- La$_{2}$CdSi$_{2}$ (P4/mbm): r2SCAN+rVV10 shear modulus 38 GPa, Young's modulus 96 GPa
- La$_{4}$FeGe (P-1): DFT (r2SCAN) energy above hull 118 meV/atom, cohesive energy 4.31 eV/atom, density 6.34 g/cm³
- (0001) Li$_{2}$MgSi$_{4}$Se$_{2}$S$_{2}$ surface (P-3m1): r2SCAN+rVV10 surface energy 0.3 J/m²
- Cs$_{2}$SnBr$_{2}$Cl$_{2}$ (I4/mmm): r2SCAN+rVV10 mean electron effective mass 0.35 electron masses
- TaNiAu (Imm2): DFT (r2SCAN) plasma frequency 4.49 eV, rms Fermi velocity 4.73 ×10⁵ m/s, resistivity times mean free path 11.8 ×10⁻¹⁶ Ω m², lowest plasma frequency 3.18 eV, highest plasma frequency 5.97 eV, resistivity times mean free path along best axis 6.82 ×10⁻¹⁶ Ω m²
- Pd$_{8}$Ge$_{2}$Te (C2/m): DFT (r2SCAN) (remark: metallic, and in good metals electrons carry most of the heat) bulk over shear modulus 3.83, longitudinal sound speed 4.22 km/s, transverse sound speed 1.86 km/s, mean sound speed 2.10 km/s, Debye temperature 248 K, minimum lattice thermal conductivity 0.70 W/(m K)
- CsV2Br6 (C2/m): r2SCAN+U+rVV10 field gradient Vzz (Cs) -7.06 ×10²¹ V/m², field gradient's asymmetry (Cs) 0.04, quadrupole coupling size (Cs) 0.586 MHz, highest NQR line (Cs) 0.126 MHz, field gradient Vzz (V) 3.27 ×10²¹ V/m², field gradient's asymmetry (V) 0.01
- fcc Ag(111) grown on trigonal BaMg$_{2}$As$_{2}$(0001), lattice match 2: r2SCAN+rVV10 shortest distance across 2.62 Å, interface dipole 1.13 eV